GdYPt2Sn2 [R3m] was studied in PET-OMat-S (machine-learned potential), where its unit-cell volume (hexagonal axes, Z = 3) equals 447.5 Å³. Within r²SCAN, AuSbS2 [P21/c] is found to have a volume of the conventional unit cell (16 atoms) of 430.2 Å³. SnGe2Te3 [P3m1] was studied in GGA-PBEsol, where its unit cell volume equals 165.4 Å³ and its number of formula units Z equals 1. c-Zr3N4 [I-43d] was studied in PET-OMat-S (machine-learned potential), where its unit cell volume equals 312.4 Å³ and its number of formula units Z equals 4. Within GGA-PBE, SrZn2Sb2 [P-3m1] is found to have a unit cell volume of 139.3 Å³ and a number of atoms in the cell of 5. Within GGA-PBEsol, Ti2TaFe [P4/mmm] is found to have a volume of the unit cell of 58.95 Å³, a number of formula units Z of 1 and a volume per atom of 14.74 Å³. Within r2SCAN+D4, AlH3 [R-3c] is found to have a unit cell volume (hexagonal axes) of 196.3 Å³ and a number of formula units Z of 6. Sc5SnTe5 [C2/m] was studied in MACE-MPA-0 (machine-learned potential), where its unit cell volume (22 atoms) equals 609.8 Å³. Within r2SCAN+rVV10, Pb2InGaTe5 [P3m1] is found to have a unit cell volume (9 atoms) of 315.2 Å³. Within r²SCAN, BaCa4Zn2 [Cmmm] is found to have a cell volume V of 501.6 Å³, a number of formula units Z of 2 and a volume per atom of 35.83 Å³. Within LDA, Bi2Se2IBr [Pm] is found to have a unit cell volume (6 atoms) of 190.5 Å³ and a volume per atom of 31.75 Å³. HfZr3O6S2 [Pcca] was studied in r²SCAN, where its unit-cell volume equals 597.1 Å³ and its number of atoms in the cell equals 48. MgZnIn [P-62m] was studied in PET-OMAD-S (machine-learned potential), where its unit-cell volume (Z = 3) equals 177.3 Å³ and its volume per atom equals 19.70 Å³. Be4Mo2CN4 [R3m] was studied in r²SCAN, where its unit-cell volume (hexagonal axes, 33 atoms) equals 269.6 Å³. Within HSE, Cu2BeSiSeS3 [Pc] is found to have a unit cell volume of 281.4 Å³, a number of atoms in the cell of 16 and a volume per atom of 17.59 Å³. Within GGA-PBEsol, Cr2MoRh6Pt3 [C2/m] is found to have a unit cell volume of 330.6 Å³, a number of atoms in the cell of 24 and a volume per atom of 13.77 Å³.